We ran DFT (r2SCAN) on the (100) surface of YMoN3 [Ama2] (11.2 Å film) and found that its theoretical lowest direct bandgap is 1.900 eV. We ran hybrid DFT (HSE06) on rhombohedral PbBi₂NiO₆ [R3, rhombohedral] and found that its max. abs. magnetic moment per Ni atom (within atomic spheres) is 1.72 μB.